1. tetragonal LaC2: r²SCAN ρ_0λ within the basal plane 14.97 10⁻¹⁶ Ω m², bulk resistivity × MFP, c direction 9.821 10⁻¹⁶ Ω m²
2. fcc Cu, +2.25% biaxial strain in the (001) plane, other dimensions held: GGA-PBEsol ρ_0λ within the basal plane 6.696 10⁻¹⁶ Ω m², bulk resistivity × MFP, c direction 6.772 10⁻¹⁶ Ω m², strain energy per atom 11.57 meV/atom, direction-averaged in-plane stress σ_ip (positive for tension) 6.912 GPa
3. β-Sn, at 8 GPa: PW91 ρ_0λ within the basal plane 7.629 10⁻¹⁶ Ω m², bulk resistivity × MFP, c direction 8.893 10⁻¹⁶ Ω m²
4. YB2 (space group I4/mmm), on the lattice of YC2: r²SCAN ρ_0λ within the basal plane 15.14 10⁻¹⁶ Ω m², bulk resistivity × MFP, c direction 5.210 10⁻¹⁶ Ω m²
5. WTa2 (space group P-3m1): GGA-PBEsol ρ_0λ within the basal plane 6.056 10⁻¹⁶ Ω m², bulk resistivity × MFP, c direction 6.229 10⁻¹⁶ Ω m²
6. NbP (space group P-6m2): LDA ρ_0λ within the basal plane 41.90 10⁻¹⁶ Ω m², bulk resistivity × MFP, c direction 28.63 10⁻¹⁶ Ω m²
7. hexagonal close-packed Mg: GGA-PBE ρ_0λ within the basal plane 9.815 10⁻¹⁶ Ω m², bulk resistivity × MFP, c direction 8.805 10⁻¹⁶ Ω m²
8. fcc Ag, +1.5% biaxial strain in the (001) plane: GGA-PBEsol ρ_0λ within the basal plane 8.338 10⁻¹⁶ Ω m², bulk resistivity × MFP, c direction 8.445 10⁻¹⁶ Ω m²
9. WTiC2 (space group P-6m2): GGA-PBEsol ρ_0λ within the basal plane 10.16 10⁻¹⁶ Ω m², bulk resistivity × MFP, c direction 11.87 10⁻¹⁶ Ω m²